{"compound": "AuKTe2", "space_group": "P4/mbm, No. 127", "method": "DFT-HSE06", "calculated band gap [eV]": 1.33}
{"compound": "Mo2AsS2", "space_group": "P2_1/m, No. 11", "system": "(110) surface plane, slab thickness = 11.2 Å", "method": "DFT-r2SCAN", "density of states within about 0.2 eV of the Fermi level [states/eV per atom]": 0.488}
{"compound": "Co8YCa3P8", "space_group": "P4/mmm, No. 123", "method": "DFT-r2SCAN", "bulk modulus [GPa]": 113}
{"compound": "Ga2Zn6Sr", "space_group": "P4/mmm, No. 123", "method": "DFT-r2SCAN", "colour CIELAB (L*)": 86, "colour CIELAB (a*)": -2, "colour CIELAB (b*)": -2, "colour CIELAB (C*)": 3}
{"compound": "PdK2Br2Cl2", "space_group": "Cmmm, No. 65", "method": "r2SCAN+rVV10", "formation energy [eV per atom]": -1.49}
{"compound": "FeCo8Ni3", "space_group": "P-31m", "system": "(10-10) surface, 3.7 Å film", "method": "MEAM (force field)", "surface energy [J/m²]": 2.11}
{"compound": "cubic perovskite BaNbO3", "space_group": "Pm-3m", "system": "(110) surface, ending in half a plane of O over BaNbO", "method": "DFT-r2SCAN", "work function [eV]": 2.98}
{"compound": "VUTlO6", "space_group": "C2, No. 5", "method": "DFT-r2SCAN", "mean Bader basin volume (Tl) [Å³]": 31.9, "mean Bader basin volume (U) [Å³]": 15.8, "mean Bader basin volume (V) [Å³]": 7.5, "mean Bader basin volume (O) [Å³]": 17.8}
{"compound": "Pd4Ca2GeSi3", "space_group": "P-4m2, No. 115", "method": "DFT-r2SCAN", "interband ε2 (0.5 eV)": 44, "interband ε2 (0.75 eV)": 61, "interband ε2 (1 eV)": 37, "interband ε2 (1.25 eV)": 32, "interband ε2 (1.5 eV)": 21, "interband ε2 (2 eV)": 9.5}
{"compound": "V2YK3O8", "space_group": "P-3m1, No. 164", "method": "DFT-r2SCAN", "electron density of states mass [m_e]": 2.8, "effective density of conduction states at 300 K [per cm³]": 1.2e+20, "distance to the next conduction band [eV]": 0.00, "hole mass [m_e]": 3.4, "hole density of states mass [m_e]": 9.6, "effective density of valence states at 300 K [per cm³]": 7.4e+20}
{"compound": "InVP2O8", "space_group": "C2/m, No. 12", "system": "T = 300 K", "method": "r2SCAN+U", "median free path (heat carriers) [nm]": 41, "median speed (heat carriers) [km/s]": 3.5, "median lifetime (heat carriers) [ps]": 12}
{"compound": "NbHfO4", "space_group": "I4_1md, No. 109", "system": "(100) surface plane, top layer O, then HfNbO2, from the bulk band edges", "method": "DFT-HSE06", "surface ionization energy [eV]": 5.06}